PBEsol run on wurtzite gallium phosphide (P63mc, no. 186) finished: unit cell volume (4 atoms) = 80.30 Å³
N12 run on silicon disulfide (P6322, no. 182) finished: unit cell volume (12 atoms) = 327.6 Å³
PBEsol run on TaBa3N3 (Cmcm, no. 63) finished: unit cell volume (Z = 4) = 630.9 Å³
optB88-vdW run on Sn2TiS3Se3 (P3m1) finished: unit cell volume (Z = 1) = 216.7 Å³